Simulation summary

Crystal  Symmetry  Functional  Bulk-to-shear modulus ratio  Longitudinal elastic wave velocity (v_l) [km s⁻¹]  S-wave velocity V_S [km s⁻¹]  Average sound speed v_avg [km s⁻¹]  Θ_D [K]  Minimum lattice thermal conductivity [W/(m K)]
BiMnS2Cl  Pnma, #62  r2SCAN  1.65  3.74  2.16  2.40  253  0.56